Simulation summary

| Compound | Space group | Case | Functional | Result |
|---|---|---|---|---|
| hexagonal YNbN2 | P63/mmc | temperature: 300 | Boltzmann equation in r2SCAN | mean fractional phonon linewidth at T = 300 K from r²SCAN Boltzmann transport calculations 0.30 %; wave-like tunneling fraction of the lattice thermal conductivity at 300 K from the Boltzmann transport equation with r2SCAN 0.11 % |
| tetragonal CdIn4I6 | P4/mnc | - | Boltzmann equation in r2SCAN | mean fractional phonon linewidth at T = 300 K from r²SCAN Boltzmann transport calculations 40.40 % |